First-principles data

We ran r2SCAN on tetragonal BaIr3RuSc4 in #129 and found that its unit-cell volume (18 atoms) is 368.3 Å³. When monoclinic KLiO5Si2 in #4 is calculated with r2SCAN, the unit-cell volume is 235.3 Å³ and the number of atoms in the cell is 18. We ran r2SCAN on AgReO4 in F-43m and found that its volume of the conventional unit cell (24 atoms) is 792.0 Å³. We ran SG4 on tetragonal CuNiSi2Zr in #119 and found that its cell volume is 137.0 Å³ and its number of atoms in the cell is 10. When CuNiAl in Pmmm is calculated with PET-OMat-S (machine-learned potential), the unit-cell volume (3 atoms) is 43.15 Å³. We ran AM05 on tetragonal germanium(II) telluride in #83 and found that its volume of the unit cell (16 atoms) is 514.4 Å³. When monoclinic Cu2MgSeSiTe3 in #8 is calculated with HSE06, the unit cell volume (Z = 2) is 423.9 Å³ and the volume per atom is 26.49 Å³. When CsRbS in F-43m is calculated with MS2, the cell volume V is 506.1 Å³ and the number of atoms in the cell is 12. We ran r2SCAN on cubic PtSi2 in #225 and found that its cell volume V (Z = 4) is 191.6 Å³ and its volume per atom is 15.97 Å³. When Cs2HgCl in Cmcm is calculated with PET-OMat-S (machine-learned potential), the unit cell volume is 794.9 Å³ and the number of formula units Z is 4. When orthorhombic BFePt2 in #62 is calculated with PBEsol, the unit cell volume is 193.6 Å³ and the number of atoms in the cell is 16. We ran PET-OMat-S (machine-learned potential) on tetragonal Ir6WZr in #123 and found that its unit cell volume is 122.0 Å³ and its number of atoms in the cell is 8.